Computed values

rhombohedral Cs3EuF6 (R-3m)
functional: hybrid DFT (HSE06)
calculated least direct gap: 5.22 eV

rhombohedral ordered K0.5Na0.5SbO3 (R-3)
functional: hybrid DFT (HSE06)
calculated least direct gap: 3.98 eV

3R delafossite YCuO2
functional: hybrid DFT (HSE06)
calculated least direct gap: 4.02 eV

KRuO4 (I41/a)
functional: hybrid DFT (HSE06)
calculated least direct gap: 1.79 eV
calculated band gap with spin-orbit coupling: 1.62 eV
density: 3.20 g/cm³
energy above competing phases: 24 meV/atom
lab value: density 3.32 g/cm³